First-principles data

When ordered Ga0.25Al0.75P0.5As0.5 [Amm2] is calculated with GFN1-xTB (tight binding), the unit cell volume (16 atoms) is 348.8 Å³.
We ran r²SCAN on LaCdPO [R-3m] and found that its cell volume (hexagonal axes, 24 atoms) is 490.1 Å³.
When Bi2SeTe2 [C2/m] is calculated with rev-vdW-DF2, the unit cell volume is 328.7 Å³, the number of atoms in the cell is 10 and the volume per atom is 32.87 Å³.
When SiO2 [C2221] is calculated with PET-OMat-S (machine-learned potential), the volume of the unit cell (24 atoms) is 374.8 Å³.
When Rb2Ca2H4ClF [I4/mmm] is calculated with LDA, the unit-cell volume (Z = 2) is 372.0 Å³.
We ran EAM (force field) on MgZrAuPd [F-43m] and found that its unit cell volume (Z = 4) is 303.2 Å³ and its volume per atom is 18.95 Å³.
We ran PET-OMat-S (machine-learned potential) on PdPt5Ge3 [Amm2] and found that its cell volume is 285.5 Å³, its number of atoms in the cell is 18 and its volume per atom is 15.86 Å³.
When LuSc3O6 [R3] is calculated with r²SCAN, the volume of the unit cell (hexagonal axes, Z = 3) is 363.4 Å³ and the volume per atom is 12.11 Å³.
We ran r²SCAN on Pb2IrO4 [I4/mmm] and found that its conventional cell volume is 200.5 Å³ and its number of atoms in the cell is 14.
When CaNiF6 [R-3] is calculated with HSE06, the unit cell volume (hexagonal axes) is 327.2 Å³ and the number of atoms in the cell is 24.
We ran r²SCAN+SOC on Hf5Zn [P4/mmm] and found that its conventional cell volume is 125.6 Å³ and its number of atoms in the cell is 6.
When Ti4CN3 [R-3m] is calculated with PET-OMAD-S (machine-learned potential), the volume of the unit cell (hexagonal axes) is 226.1 Å³ and the number of atoms in the cell is 24.
When LaReBeB3 [Cmmm] is calculated with r²SCAN, the conventional cell volume is 288.2 Å³ and the number of atoms in the cell is 24.
When rock-salt CsH [Fm-3m] is calculated with PBEsol, the unit cell volume is 243.8 Å³, the number of formula units Z is 4 and the volume per atom is 30.48 Å³.
We ran PBE on hexagonal InGaO3 [P63/mmc] and found that its volume of the conventional unit cell is 121.4 Å³ and its number of formula units Z is 2.
We ran PBEsol on Zr2Pt2Ga [C2/c] and found that its conventional cell volume is 351.2 Å³, its number of formula units Z is 4 and its volume per atom is 17.56 Å³.